Calculated properties

| Compound | Space group | Method | Magnetization M [μ_B/atom] |
|---|---|---|---|
| Mn2PbCsCl8 | P-3 | r2SCAN+U+rVV10 | 0.75 |